DFT results

* Sr2CrSbO6 (P2_1/c, No. 14): r²SCAN+U formation energy relative to the convex hull 0.0 meV per atom, crystallographic density Dx 6.03 g/cm^3, ΔHf (incl. SOC) -2.614 eV per atom